HgFeHF6 in P1 by r²SCAN+U (remark: Some of its fitted couplings may be false, so none of these values can be relied on) -> mean field temperature 14 K, Curie Weiss temperature -18 K, magnon bandwidth 1.9 meV, fastest magnon speed 1.1 km/s, slowest magnon speed 0.14 km/s